DFT results

formula & space group & case & theory & result \\
\hline
Sr7Ge6 & Pnma & - & r2SCAN & stiffness coefficient c$_{44}$ 33.2 GPa; stiffness coefficient c$_{55}$ 28.8 GPa; stiffness coefficient c$_{66}$ 28.2 GPa \\
trigonal CeHICl & #164 & - & r²SCAN+rVV10 & DOS effective mass m$_d$* of the conduction band 34 mₑ; CB effective density of states at 300 K 5e+21 cm^-3; gap to the next-higher conduction band in the same spin channel 0.00 eV; energy of the opposite-spin conduction band minimum above the CBM 0.63 eV; effective mass (holes) 5.0 mₑ; hole density-of-states effective mass 2.6 mₑ \\
orthorhombic AlAu$_2$La$_8$ & #44 & - & r2SCAN & N(E$_F$) including spin-orbit coupling 0.98 per eV per atom \\
tetragonal InMgAgF$_6$ & #102 & - & r2SCAN & m$_e$* 0.53 mₑ \\
triclinic CoMgO$_3$ & #2 & u: 11.0, double counting: following, bands: pbesol, kelvin: 600 & PBEsol+DMFT at 600 K with U = 11 eV & spectral weight on magnetic ions normalised to the total at the poorer edge of the DMFT energy gap, assigned 0 if there is no gap or a broad band sets it 0.00 % \\
monoclinic Mg$_2$Ba$_3$As$_4$ & #12 & (010)-oriented surface, slab thickness = 4.5 Å & PBEsol & surface ionization potential 2.77 eV \\
C14H12CoF2O6 & P21/c & - & r²SCAN+rVV10 & magnetic moment 0.09 Bohr magnetons per atom \\
monoclinic HgNd$_2$O$_4$ & #12 & - & r2SCAN & shortest Hg–O distance 1.98 Å; shortest Nd–O distance 2.32 Å \\